Simulation summary

[PBEsol+DMFT] GaZnNb (P63/mmc): electronic specific heat coefficient Cel/T = 8.043 mJ/(mol K²)
[PBEsol+DMFT] ZrNi2Te3 (P21/m): electronic specific heat coefficient Cel/T = 19.788 mJ/(mol K²)
[PBEsol+DMFT] ordered TaW0.5Mo0.5P2 (Amm2): electronic specific heat coefficient Cel/T = 3.708 mJ/(mol K²)
[PBEsol+DMFT] L12 Co3Pt, -2.4% biaxial strain in the (110) plane, other dimensions held: electronic specific heat coefficient Cel/T = 47.52 mJ/(mol K²)
[PBEsol+DMFT] NbCoNiAl (F-43m), (110) surface, 4.2 Å film: electronic specific heat coefficient Cel/T = 25.772 mJ/(mol K²)
[PBEsol+DMFT] Mn2PdCoFe4 (I4/mmm): electronic specific heat coefficient Cel/T = 81.52 mJ/(mol K²)
[PBEsol+DMFT] Ti2CoNiSi2 (R3m), +2% biaxial strain in the (0001) plane: electronic specific heat coefficient Cel/T = 12.522 mJ/(mol K²)
[PBEsol+DMFT] CoNb (Pnma): electronic specific heat coefficient Cel/T = 3.662 mJ/(mol K²)
[PBEsol+DMFT] MoSe2 (P21/m), -3.6% biaxial strain in the (001) plane: electronic specific heat coefficient Cel/T = 2.559 mJ/(mol K²)
[PBEsol+DMFT] Cu2NiCo2 (R-3m): electronic specific heat coefficient Cel/T = 74.45 mJ/(mol K²)
[PBEsol+DMFT] Ni3Fe4 (I4/mmm), -3.6% uniaxial strain along [001]: electronic specific heat coefficient Cel/T = 132.65 mJ/(mol K²)
[PBEsol+DMFT] Co8RhPt (P4/m), 1 + 1 superlattice: electronic specific heat coefficient Cel/T = 121.1 mJ/(mol K²)
[PBEsol+DMFT] Pd3TiSc2 (Cmmm): electronic specific heat coefficient Cel/T = 13.410 mJ/(mol K²)
[PBEsol+DMFT] AuPd3 (I4/mmm), -1.5% biaxial strain in the (100) plane: electronic specific heat coefficient Cel/T = 16.208 mJ/(mol K²)
[PBEsol+DMFT] CoB (Pnma), -3% biaxial strain in the (010) plane: electronic specific heat coefficient Cel/T = 0.452 mJ/(mol K²); vs observed: unstrained CoB (Pnma): Sommerfeld coefficient 0.66 mJ/(mol K²)
[PBEsol+DMFT] CoZrMg (Cmcm), at 3 GPa: electronic specific heat coefficient Cel/T = 5.142 mJ/(mol K²)
[PBEsol+DMFT] Ca3V2O7 (I4/mmm): electronic specific heat coefficient Cel/T = 16.84 mJ/(mol K²)
[PBEsol+DMFT] BiTi2Sb3 (Fmm2): electronic specific heat coefficient Cel/T = 4.650 mJ/(mol K²)
[PBEsol+DMFT] hexagonal close-packed Ti, -0.8% uniaxial strain along [1-100]: electronic specific heat coefficient Cel/T = 2.598 mJ/(mol K²); vs observed: unstrained Ti (hcp, P63/mmc): Sommerfeld coefficient 3.35 mJ/(mol K²) (specific heat)
[PBEsol+DMFT] Ta3V3Se4 (Amm2): electronic specific heat coefficient Cel/T = 21.27 mJ/(mol K²)
[PBEsol+DMFT] Ni4Pt5 (C2/m): electronic specific heat coefficient Cel/T = 64.107 mJ/(mol K²)
[PBEsol+DMFT] Pd10VNb (C2/m): electronic specific heat coefficient Cel/T = 50.50 mJ/(mol K²)
[PBEsol+DMFT] Al4Ir2Fe (P4/mmm): electronic specific heat coefficient Cel/T = 7.224 mJ/(mol K²)
[PBEsol+DMFT] Nb4TaSe4 (I4/m): electronic specific heat coefficient Cel/T = 10.584 mJ/(mol K²)